DFT results

DFT-LDA predicts that TiNbN$_2$ [P4/mmm] has an average DOS within approximately ±0.2 eV of the Fermi level of 0.473 states/eV per atom and a mean Fermi velocity ⟨v$_F$⟩ of 7.766 10⁵ m/s. HISS gives GdAgO [P4/nmm] an average DOS within approximately ±0.2 eV of the Fermi level of 0.102 states/eV per atom, a spin polarization near the Fermi level of 21.11 %, a Voigt–Reuss–Hill shear modulus of 29.54 GPa, an E$_{VRH}$ of 77.23 GPa, a C$_{11}$ of 131.3 GPa and a C$_{12}$ of 58.58 GPa. r2SCAN with independent particles and HSE06's gap, at 589 nm gives Na$_3$Ag$_3$W$_2$O$_6$F$_6$ [R$\bar{3}$] a birefringence at 589 nm (if below the direct band gap) of 0.174 and a sub-direct-gap refractive index n(589 nm) of 1.90. r2SCAN meta-GGA gives the (100) face of Li$_2$O [Pnma] (Li termination above Li and 2 O) a change in distance of the outermost Li atoms from the slab midplane on relaxation of -0.38 Å. r2SCAN meta-GGA predicts that B5P3Sb2 [R3m] (+2% biaxial strain in the (0001) plane) has a strain-induced change in total energy of 11.71 meV/atom and a half-trace of the in-plane stress tensor (compression negative) of 6.345 GPa. r2SCAN + spin-orbit coupling gives CsBaLaCl6 [P-31c] a valence-band spin splitting Δ$_v$ of 0.00 meV, a valence-band spin-splitting coefficient α of 0.00 eV Å, a spin splitting of the conduction band of 0.00 meV and a spin-splitting strength α in the conduction band of 0.00 eV Å. r2SCAN+rVV10 predicts that NiScInTe$_3$ [Cmcm] has a Ni-projected spin moment magnitude from a calculation with spin-orbit coupling of 0.43 μ_B. r2SCAN meta-GGA gives Hf$_2$MoNi [P4/mmm] a magnitude of C$_Q$(Mo) of 3.86 MHz, a highest Mo NQR frequency of 1.16 MHz, a zz component of the Ni electric-field-gradient tensor in its principal axis system of -3.06 ×10²¹ V/m², a (V$_{xx}$ − V$_{yy}$)/V$_{zz}$ at the Ni site of 0.00, a magnitude of C$_Q$(Ni) of 12.0 MHz and a highest Ni NQR frequency of 5.99 MHz.